First-principles data

HSE06 gives La2AsO2 (I4/mmm) (at the lattice parameters of Y2AsO2) a lowest optical phonon at the zone centre (negative if imaginary) of 130.5 cm⁻¹. G0W0@r²SCAN gives Sr3Rh2 (R-3) (start: r²SCAN) a lifetime of electrons at 2 eV by G0W0 of 4.0 fs, an inelastic mean free path of electrons at 2 eV by G0W0 of 0.8 nm, a lifetime of holes at 2 eV by G0W0 of 1.9 fs, an inelastic mean free path of holes at 2 eV by G0W0 of 0.1 nm and an inelastic mean free path of electrons at 5 eV by G0W0 of 0.3 nm. r2SCAN predicts that the Mg-Ir-In compound MgIrIn4 (I4/mcm) has a bulk modulus of 78 GPa. r²SCAN+rVV10 predicts that Sc2CBr2 (R-3m) has an electron density of states mass of 2.6 m_e, an effective density of conduction states at 300 K of 1e+20 per cm³, a distance to the next conduction band of 2.82 eV, a hole mass of 1.1 m_e, a hole density of states mass of 2.4 m_e and an effective density of valence states at 300 K of 9.4e+19 per cm³. r²SCAN with HSE06 band edges gives Si(001) contacted by VP4 (remark: this method failed its lab check) an electron barrier of 0.49 eV and a hole barrier of 0.63 eV. SCAN+rVV10 predicts that Pt substituting for Pd in Sr2PdAuIn4 (Amm2) (1 in 4) (remark: doubtful: it includes the strain energy of another functional's geometry) has a substitution energy of -0.48 eV. r2SCAN gives Ca3Zn4Ge2 (C2/m) a shear modulus of 38.7 GPa, a Young's modulus of 92.9 GPa, a Poisson ratio of 0.20, a density of 4.56 g/cm³, a hydrostatic bulk modulus of 45.6 GPa and a universal anisotropy index of 1.4. r²SCAN+rVV10 gives Y3Ag3ZrTe8 (yttrium silver zirconium telluride) (R-3m) (remark: has imaginary modes; without LO-TO splitting) a top optical phonon of 186 cm⁻¹. r2SCAN gives Tc2O5 (technetium oxide) (C2/c) an electrons per atom (filled shells, Tc 4d) of 4.6, a band centre from the Fermi level (filled shells, Tc 4d) of -4.61 eV, an electrons per atom (filled shells, O 2p) of 4.7 and a band centre from the Fermi level (filled shells, O 2p) of -4.86 eV. PBEsol gives Hf3TiBi2P2 (hafnium titanium bismuth phosphide) (P3m1) a volume of 20.1 Å³ per atom. r2SCAN gives zincite (ZnO) an electronic permittivity by r2SCAN of 4.37. When ZnO (P63mc) is measured, the electronic permittivity is 3.7 (wurtzite, 298 K). r2SCAN predicts that Sr2Ni4GeP3 (P4mm) has a field gradient Vzz (Ge) of 10.2 ×10²¹ V/m², a field gradient's asymmetry (Ge) of 0.00, a quadrupole coupling size (Ge) of 48.3 MHz and a highest NQR line (Ge) of 8.05 MHz. r²SCAN+rVV10 predicts that NaTl2InBr6 (sodium thallium indium bromide) (R-3) has a nearest neighbours (In–Br) of 2.67 Å, a nearest neighbours (Na–Br) of 2.88 Å and a nearest neighbours (Tl–Br) of 3.30 Å. r²SCAN with HSE06 band edges predicts that a P dopant on a Si site (P_{Si}) in β-Y2Si2O7 (Δμ at the growth limit of lowest defect ΔH_f) has a formation energy with Fermi level at valence band top (charge +1) of -3.14 eV and a formation energy with Fermi level at valence band top (charge -1) of 7.37 eV. r²SCAN+rVV10 shifted to the HSE06 gap predicts that Tl2PbGeCl6 (C2/m) has a refractive index at long wavelengths of 2.16, an electronic permittivity of 4.68, a refractive index at 589 nm of 2.30, a birefringence at long wavelengths of 0.052, a birefringence at 589 nm of 0.067 and an onset of direct absorption at 1 per μm of 2.70 eV. r2SCAN gives La4Cu2Au5 (P2/m) an elastic constant (C11) of 91.3 GPa, an elastic constant (C12) of 60.7 GPa, an elastic constant (C13) of 72.3 GPa, an elastic constant (C22) of 96.4 GPa, an elastic constant (C23) of 65.6 GPa and an elastic constant (C33) of 88.8 GPa.